DFT results

LaMg2InGa [I4mm]; r2SCAN meta-GGA; elastic constant (C11): 96.5 GPa; elastic constant (C12): 34.4 GPa; elastic constant (C13): 33.4 GPa; elastic constant (C33): 99.3 GPa; elastic constant (C44): 49.2 GPa; elastic constant (C66): 42.9 GPa
In4Br3F [Pmn21]; r2SCAN+rVV10; electrons per atom (filled shells, F 2p): 5.6; band centre from the valence band top (filled shells, F 2p): -5.71 eV
Sn6Mn6Mg [P6/mmm, no. 191]; r2SCAN meta-GGA; density: 7.14 g/cm³; energy above competing phases: 25 meV/atom; cohesive energy: 3.18 eV/atom; states at Fermi level: 0.41 per eV per atom
C8H8NO9Pr [P-1, no. 2]; r2SCAN+rVV10; elastic constant (C45): -0.8 GPa; elastic constant (C46): 3.2 GPa; elastic constant (C56): 2.6 GPa
CuLa3SiSe7 [P63, no. 173], hole self-trapping; r2SCAN+rVV10; trapping energy: 0.02 eV; level above valence band: 0.37 eV; distortion energy: 0.35 eV
Fe(BF4)3 [P63/m]; r2SCAN+U+rVV10; bulk over shear modulus: 1.73; longitudinal sound speed: 4.05 km/s; transverse sound speed: 2.32 km/s; mean sound speed: 2.58 km/s; Debye temperature: 344 K; minimum lattice thermal conductivity: 0.97 W/(m K)
ordered CaZn2Ge1.5Si0.5 [P-4m2, no. 115]; r2SCAN meta-GGA; field gradient Vzz (Ca): 0.99 ×10²¹ V/m²; field gradient's asymmetry (Ca): 0.13; quadrupole coupling size (Ca): 0.975 MHz; highest NQR line (Ca): 0.209 MHz; field gradient Vzz (Si): -4.17 ×10²¹ V/m²; field gradient's asymmetry (Si): 0.00
Cd31SiSe24S8 [Cm, no. 8]; HSEsol; volume: 27.1 Å³/atom
BaAs2F12 [P1, no. 1]; r2SCAN+rVV10; effective density of valence states at 300 K: 4.6e+21 per cm³; distance to the next valence band: 0.00 eV
ScPd2Al3 [P6/mmm]; r2SCAN meta-GGA; permittivity at 633 nm (ε1): 0.57; permittivity at 633 nm (ε2): 11
ScGe2TaO8 [I-4, no. 82], W_Ta, sublattice concentration 1/4; r2SCAN+rVV10; calculated gap between filled and empty levels: 1.474 eV
CoFeMn [Cmcm, no. 63]; r2SCAN meta-GGA; net magnetic moment: 2.66 μB/atom